Simulation summary

At the r²SCAN level, Sm₃Si₆N₁₁ (space group P4bm) (remark: signs depend on the cell's orientation) shows an electronic part of the linear electro-optic coefficient r13 of -0.59 pm/V, an electronic part of the linear electro-optic coefficient r33 of 0.46 pm/V and an electronic part of the linear electro-optic coefficient r51 of -0.62 pm/V.